[r²SCAN+U] Pb2NpO5 (Immm): total magnetic moment per atom = 0.0 μB/atom
[r²SCAN with HSE06 band edges] Li2Mg2P3O9N (P213, No. 198), carbon substituting for oxygen, Wyckoff site 12b, x = -0.01, y = 0.63, z = 0.1, at equilibrium with the host's decomposition phases: E_form at the VBM (q = +2) = 0.10 eV, E_form at the VBM (q = +1) = 2.33 eV, E_form at the VBM (q = 0) = 5.32 eV, E_form at the VBM (q = -1) = 9.67 eV, E_form at the VBM (q = -2) = 14.94 eV, E_form at the VBM (q = -3) = 23.11 eV
[r²SCAN+rVV10] RbTlTe (Pnma, No. 62): average net Bader charge per Rb atom = 0.78 e, average net Bader charge per Tl atom = 0.25 e, average net Bader charge per Te atom = -1.03 e
[DFT (r2SCAN)] Y3Rh2Ga9 (Immm, No. 71): Y 4d contribution to N(EF) in states per eV per Y atom = 0.43, Rh 4d contribution to N(EF) in states per eV per Rh atom = 0.60, Ga 4s contribution to N(EF) in states per eV per Ga atom = 0.020, Ga 4p contribution to N(EF) in states per eV per Ga atom = 0.18
[DFT (r2SCAN)] BaRh2In5 (Immm, No. 71): shear modulus of elasticity = 26.3 GPa, E = 68.9 GPa, Poisson's ratio (μ) = 0.31, density ρ = 7.88 g/cm^3, bulk modulus of elasticity = 58.5 GPa, universal anisotropy index (5G_V/GR + KV/KR − 6) = 0.50
[PET-OMat-S (machine-learned potential)] MnCoC2 (Pm): formation energy from the elements = 0.4 eV atom⁻¹
[hybrid DFT (HSE06)] LaRh2NiB (P4/mmm): softest optical mode frequency at q = 0 (negative if unstable) = 98.33 cm-1
[DFT (r2SCAN)] TiCoSi (001) surface (Pnma, No. 62), terminated by Co over Si: outward displacement of the outermost Co atoms relative to the slab centre = -0.09 Å